Simulation summary

Within r²SCAN, RbAg2Au3 (P6/mmm) is found to have a magnetic moment of 0.00 μB/formula unit. Within HSE06+D3, BeCdSn2As4 (beryllium cadmium tin arsenide) (I-42m) is found to have a total magnetic moment per formula unit of 0.00 μB.